Calculated properties

Ba2AlSbO6 (Fm-3m, no. 225) was studied in DFT (PBE), where its volume of the conventional unit cell equals 520.8 Å³, its number of formula units Z equals 4 and its volume per atom equals 13.02 Å³. Within SevenNet-0 (machine-learned potential), La3IrNi2Zn3 (P-62m, no. 189) is found to have a volume of the conventional unit cell (9 atoms) of 181.3 Å³ and a volume per atom of 20.15 Å³. Within DFT-LDA, NiZnInBi (P3m1, no. 156) is found to have a volume of the conventional unit cell (Z = 1) of 77.09 Å³ and a volume per atom of 19.27 Å³. Within N12, Ti3TaNb2W3Al3 (Imm2) is found to have a volume of the conventional unit cell (Z = 2) of 383.9 Å³. Within DFT (PBE), beta-SiC is found to have a volume of the conventional unit cell of 85.20 Å³ and a number of atoms in the cell of 8. C15H18ClIN2O2Pt (P-1, no. 2) was studied in r²SCAN+rVV10, where its volume of the conventional unit cell equals 827.2 Å³ and its number of formula units Z equals 2. Ca2Ir3Ge (R-3m, no. 166) was studied in r2SCAN meta-GGA, where its volume of the conventional unit cell (hexagonal axes) equals 318.8 Å³ and its number of formula units Z equals 3. Ag18AuHg3In6 (C2/m) was studied in r2SCAN meta-GGA, where its volume of the conventional unit cell (Z = 4) equals 2111 Å³. HgNbO3 (Pm-3m, no. 221) was studied in r2SCAN meta-GGA, where its volume of the conventional unit cell (Z = 1) equals 64.35 Å³ and its volume per atom equals 12.87 Å³. AgSc4AlSe8 (P-42m) was studied in CAM-B3LYP, where its volume of the conventional unit cell equals 424.2 Å³ and its number of atoms in the cell equals 14. Within r2SCAN meta-GGA, Ba2SrTi3O9 (Amm2, no. 38) is found to have a volume of the conventional unit cell of 379.1 Å³, a number of atoms in the cell of 30 and a volume per atom of 12.64 Å³. ErAu2 (I4/mmm) was studied in rVV10, where its volume of the conventional unit cell equals 127.5 Å³ and its number of formula units Z equals 2.